GGA-PBEsol run on Ti₆Ni₁₆Si₇ G-phase finished: mean surface energy of the equilibrium shape = 2.526 J/m², share of the equilibrium shape on its main form of face = 53 %, flatness of the equilibrium shape = 1, elongation of the equilibrium shape = 1, sphericity of the equilibrium shape = 0.97, formation energy of a 5 nm particle = -0.542 eV per atom
r2SCAN+rVV10 run on YIr(CN)4 (I4/m), face: (0 0 1) finished: mean surface energy of the equilibrium shape = 0.40 J/m², share of the equilibrium shape on its main form of face = 53 %, flatness of the equilibrium shape = 4.09, elongation of the equilibrium shape = 1, sphericity of the equilibrium shape = 0.67, formation energy of a 5 nm particle = -0.208 eV per atom
r²SCAN run on Ba₃TeO₆ (#148) finished: mean surface energy of the equilibrium shape = 0.89 J/m², share of the equilibrium shape on its main form of face = 34 %, flatness of the equilibrium shape = 1, elongation of the equilibrium shape = 1.09, sphericity of the equilibrium shape = 0.95, formation energy of a 5 nm particle = -2.361 eV per atom
r2SCAN+rVV10 run on CsLa₂Ti₆Bi₁₀ (#69) finished: mean surface energy of the equilibrium shape = 0.53 J/m², share of the equilibrium shape on its main form of face = 55 %, flatness of the equilibrium shape = 2.8, elongation of the equilibrium shape = 1.01, sphericity of the equilibrium shape = 0.78, formation energy of a 5 nm particle = -0.415 eV per atom